Calculated properties

At the r2SCAN+rVV10 level, monoclinic InCl3 in C2/m (evaluated at temperature T = 300 K) shows a lattice thermal conductivity of 2.3 W/m-K, a lattice thermal conductivity κ_l in the absence of isotopic disorder of 2.3 W/m-K, a lattice thermal conductivity including grain-boundary scattering (100 nm grains) of 1.7 W/m-K, a phonon thermal diffusivity of 1.6 mm²/s, a heat capacity at constant volume (C_v) of 1.47 MJ/(m³ K) and an anharmonic phonon line width in % of frequency (heat-capacity-weighted average) of 2.7.
According to r2SCAN+rVV10, monoclinic HgCsAsS3 in P21/c (evaluated at temperature T = 300 K) has an a-axis phonon thermal conductivity κ_ph of 0.37 W/m-K, a κ_ph ∥ b of 0.56 W/m-K and a κ_L along c of 0.49 W/m-K.
According to r²SCAN, orthorhombic InY3S6 in Pnnm (evaluated at temperature T = 600 K) has a lattice thermal conductivity of 0.98 W/m-K, a lattice thermal conductivity κ_l in the absence of isotopic disorder of 0.99 W/m-K, a lattice thermal conductivity including grain-boundary scattering (100 nm grains) of 0.93 W/m-K, a phonon thermal diffusivity of 0.52 mm²/s, a heat capacity at constant volume (C_v) of 1.89 MJ/(m³ K) and an anharmonic phonon line width in % of frequency (heat-capacity-weighted average) of 6.0.
At the r2SCAN+U level, trigonal MoTa2Ba3O9 in P-3m1 (evaluated at temperature T = 300 K) (remark: metallic, and in good metals electrons carry most of the heat; the lattice part leaves out scattering by electrons, so may be too high) shows a lattice thermal conductivity of 8.5 W/m-K, a lattice thermal conductivity κ_l in the absence of isotopic disorder of 8.5 W/m-K, a lattice thermal conductivity including grain-boundary scattering (100 nm grains) of 5.6 W/m-K, a phonon thermal diffusivity of 3.5 mm²/s, a heat capacity at constant volume (C_v) of 2.45 MJ/(m³ K) and an anharmonic phonon line width in % of frequency (heat-capacity-weighted average) of 1.2.
According to r2SCAN+U, Zn2NiSeO6 in C2/c (at 600 K) has a lattice thermal conductivity of 5.4 W/m-K, a lattice thermal conductivity κ_l in the absence of isotopic disorder of 5.4 W/m-K, a lattice thermal conductivity including grain-boundary scattering (100 nm grains) of 3.5 W/m-K, a phonon thermal diffusivity of 1.5 mm²/s, a heat capacity at constant volume (C_v) of 3.62 MJ/(m³ K) and an anharmonic phonon line width in % of frequency (heat-capacity-weighted average) of 3.6.
At the r2SCAN+rVV10 level, rhombohedral In4CdAs4Se in R3m (evaluated at temperature T = 300 K) shows an a-axis phonon thermal conductivity κ_ph of 10 W/m-K, a κ_ph ∥ b of 10 W/m-K and a κ_L along c of 8.1 W/m-K.
At the r2SCAN+rVV10 level, hexagonal CsAs4O6I in P6/mmm (evaluated at temperature T = 300 K) shows an a-axis phonon thermal conductivity κ_ph of 7.7 W/m-K, a κ_ph ∥ b of 7.7 W/m-K and a κ_L along c of 1.3 W/m-K.
At the r²SCAN level, K3VO(CO3)(O2)2 in Cm (at 300 K) shows a lattice thermal conductivity of 0.93 W/m-K, a lattice thermal conductivity κ_l in the absence of isotopic disorder of 0.93 W/m-K, a lattice thermal conductivity including grain-boundary scattering (100 nm grains) of 0.82 W/m-K, a phonon thermal diffusivity of 0.46 mm²/s and a heat capacity at constant volume (C_v) of 2.04 MJ/(m³ K).
At the r²SCAN level, monoclinic CdCu2SiSeS3 in Cm (evaluated at temperature T = 600 K) shows an a-axis phonon thermal conductivity κ_ph of 2.0 W/m-K, a κ_ph ∥ b of 2.0 W/m-K and a κ_L along c of 1.7 W/m-K.
According to r²SCAN, rhombohedral RhBiSr3O6 in R-3c (evaluated at temperature T = 300 K) has a lattice thermal conductivity of 3.3 W/m-K, a lattice thermal conductivity κ_l in the absence of isotopic disorder of 3.3 W/m-K, a lattice thermal conductivity including grain-boundary scattering (100 nm grains) of 2.5 W/m-K, a phonon thermal diffusivity of 1.4 mm²/s, a heat capacity at constant volume (C_v) of 2.42 MJ/(m³ K) and an anharmonic phonon line width in % of frequency (heat-capacity-weighted average) of 2.5.
According to r²SCAN, moskvinite-(Y) (YNa2KSi6O15) (evaluated at temperature T = 300 K) has an a-axis phonon thermal conductivity κ_ph of 2.0 W/m-K, a κ_ph ∥ b of 1.7 W/m-K and a κ_L along c of 1.5 W/m-K.
According to r²SCAN, trigonal InGeIrO6 in P-31c (evaluated at temperature T = 600 K) has an a-axis phonon thermal conductivity κ_ph of 6.5 W/m-K, a κ_ph ∥ b of 6.5 W/m-K and a κ_L along c of 4.7 W/m-K.